Calculated properties

- orthorhombic PtPdV (Pmmn, orthorhombic), m/n superlattice, m = 2, n = 2: GGA-PBEsol calculated bandgap 0.0 eV